Compound & Symmetry & System & Method & Remark & Result \\
\hline
a-Al2O3 & - & substitutional Co on the Al site, mean of the individual site values & HSE06 & this method missed its lab check; a learned potential made the glass; only 1 of 6 sites gave a value & E_t − E_V, vertical transition 0 → +1 -0.49 eV; vertical transition level (0 → +1), depth below the conduction band minimum 5.93 eV; E_t − E_V, vertical transition -1 → -2 6.84 eV; vertical transition level (-1 → -2), depth below the conduction band minimum -1.31 eV \\
LiSrAs & Pnma & at 600 K & r²SCAN & - & wavenumber below which vibrational modes carry 50% of the heat current 59 cm^-1; wavenumber below which vibrational modes carry 90% of the heat current 116 cm^-1 \\
Ca6 Ru1 Sb2 & P-62m & - & r²SCAN+rVV10 & - & average volume per atom 28.7 A^3/atom \\
Ca1 Ni2 Sc2 & P4/mbm & - & r²SCAN & - & mean Ca Bader volume 15.4 Å³; mean Sc Bader volume 13.3 Å³; mean Ni Bader volume 27.3 Å³ \\
Cu1 Er1 Sn1 & P6_3/mmc & - & r²SCAN & - & mean Bader charge on erbium atoms 1.57 e; mean Bader charge on copper atoms -0.54 e; mean Bader charge on tin atoms -1.03 e \\
Cd3 Hf4 Mg5 O16 & C2 & - & r²SCAN+U, scaled to measurement & - & photoluminescence (PL) emission energy of divalent manganese from r2SCAN with a Hubbard U correction 2.59 eV \\
Ga4 Rh1 Sr1 & Pmma & - & r²SCAN & - & bulk elastic modulus 68 GPa \\
Cd2 Mg1 S1 Se1 Te1 & Cm & - & PET-OMat-S+D3(BJ) (machine-learned potential) & - & bulk elastic modulus 48 GPa \\
As1 Po2 Rb1 & R-3m & - & HSE06 & - & calculated smallest direct band-gap energy E_g,dir 0.57 eV; calculated E_g (with SOC) 0.07 eV; calculated minimum direct band gap with spin-orbit coupling 0.07 eV \\
Au1 Ga4 S7 & Pmn2_1 & - & r²SCAN+rVV10 & - & energy above hull (E_hull) 133 meV per atom; cohesive energy of the solid 3.68 eV per atom; density ρ 4.02 g/cm^3; heat of formation with spin-orbit effects included -0.561 eV per atom \\
RbBrO3 & R3m & - & r²SCAN & - & energy above hull (E_hull) 134 meV per atom; cohesive energy of the solid 2.80 eV per atom; density ρ 3.94 g/cm^3 \\
wolframite-type GaTaO4 & - & vacant Ta site, at the defect's most favorable μ limit & r²SCAN with HSE06 band edges & further charges may be stable & formation energy in the -3 charge state with the Fermi level at the valence band maximum 14.82 eV; formation energy in the -4 charge state with the Fermi level at the valence band maximum 16.94 eV; formation energy in the -5 charge state with the Fermi level at the valence band maximum 19.67 eV \\
S4 Sn3 & C2/m & - & r²SCAN+rVV10 & - & average on-site force constant of Sn 102 N/m; average on-site force constant of S 94 N/m \\
TbNi4As2 & P42/mnm & - & r²SCAN & - & resistivity × MFP, worst axis 22.1 ×10⁻¹⁶ Ω m² \\
C10H16O4 & P2_1 & - & HSE06 & - & calculated bandgap energy 5.97 eV \\
Pt1 S8 Sn3 & R-3m & - & r²SCAN+rVV10 & - & largest phonon frequency in the Brillouin zone 346 cm^-1; frequency of the uppermost LO branch as q → 0 343 cm^-1; mean phonon frequency 225 cm^-1; Debye temperature Θ_D based on the mean phonon frequency ⟨ω⟩ 431 K; largest gap in the phonon spectrum 16 cm^-1; energy of zero-point lattice vibrations 41.8 meV per atom \\
Ba2 Ga1 O6 Ta1 & R-3m & - & r²SCAN & - & energy above hull (E_hull) 42 meV per atom; cohesive energy of the solid 6.16 eV per atom; density ρ 7.47 g/cm^3; heat of formation with spin-orbit effects included -2.970 eV per atom \\
Au1 La1 O3 & Pbcm & conduction electrons & HSE06 + spin-orbit coupling & - & thermoelectric power (TEP) at 300 K with doping of 1e+18 per cubic centimetre -673 μV/K; thermoelectric power (TEP) at 300 K with doping of 1e+19 per cubic centimetre -475 μV/K; thermoelectric power (TEP) at 300 K with doping of 1e+20 per cubic centimetre -277 μV/K; thermoelectric power (TEP) at 300 K with doping of 1e+21 per cubic centimetre -84 μV/K \\
a-Ta12.6Ga12.3Ti8.3O66.7 & - & - & r²SCAN+rVV10 & a learned potential made the glass & mean Z*_Ga 3.27 e; mean Z*_O -2.34 e; mean Z*_Ta 5.89 e; mean Z*_Ti 4.85 e \\
VFeB3 & Cmcm & - & r²SCAN & - & stiffness coefficient c11 453 GPa; stiffness coefficient c12 148 GPa; stiffness coefficient c13 140 GPa; stiffness coefficient c22 601 GPa; stiffness coefficient c23 130 GPa; stiffness coefficient c33 613 GPa \\
Ni6GaAl5 & Cmmm & - & PBEsol & - & E_form -0.63 eV per atom \\
Au1 Cu1 Ge1 & P6_3/mmc & - & r²SCAN & - & E_form 0.18 eV per atom \\
Ge2 N10 Sc3 Ti4 & P-3m1 & - & r²SCAN & - & density ρ 4.97 g/cm^3; signed distance to the hull of all other phases (positive above) 34 meV per atom; cohesive energy of the solid 6.08 eV per atom; DOS at E_F 0.25 per eV per atom \\
C1 N4 Sr4(001) surface & Pnma & terminated by Sr over Sr and N, from the bulk band edges & r²SCAN & - & surface electron affinity χ 0.76 eV \\
Ba3 La1 & P-6m2 & - & r²SCAN & - & number of electrons per f.u. not assigned to any atom 0.02 \\
Pt2 Se4 Te2 Ti1 & P-3m1 & - & PBEsol & - & net magnetization 0.01 μB/atom \\
Sc6Rh5Pt & Cmmm & - & r²SCAN & - & modulus of rigidity 46.3 GPa; Young's modulus 126 GPa; Poisson ratio 0.36; density ρ 8.10 g/cm^3; bulk modulus −V(∂P/∂V) 150 GPa; A_U 0.41 \\
Sb1 Te2 & P-3m1 & - & r²SCAN+rVV10 & - & average volume per atom 31.8 A^3/atom \\
KAuGeS3 & P21/c & - & HSE06 & - & calculated bandgap energy 3.16 eV \\
TiO2(B) & - & substitutional N on the O site, crystallographic site 4i, (x, y, z) = (0.26, 0, 0.15) & r²SCAN with HSE06 band edges & - & unpaired-spin count for q = +3 2; unpaired-spin count for q = +2 1; unpaired-spin count for q = +1 0.00; unpaired-spin count for q = -1 0.00 \\
Bi2 O3 & P3_221 & - & r²SCAN & - & net magnetization 0.00 μB/atom \\
Cr1 F6 Na1 Tl2 & Fm-3m & at T = 300 K & r²SCAN+U & - & κ_lat 0.96 W/mK; lattice thermal conductivity κ_l in the absence of isotopic disorder 0.96 W/mK; polycrystalline lattice thermal conductivity (100 nm grain size) 0.83 W/mK; lattice thermal diffusivity 0.39 mm²/s; C_V 2.46 MJ/(m³ K); heat-capacity-weighted anharmonic linewidth (% of frequency) 7.6 \\